DFT results

- (H3O)Cd(HCl)Cl2F (No. 12), (001)-oriented surface: band alignment in G0W0 (on r2SCAN's bands) surface IP (G0W0) 11.09 eV, surface G0W0 electron affinity 5.08 eV
- BaSr2MgSi2O8 (P-3m1), (01-11) surface, atoms: as cut: band alignment in G0W0 (on r2SCAN's bands) surface IP (G0W0) 3.86 eV, surface G0W0 electron affinity -4.08 eV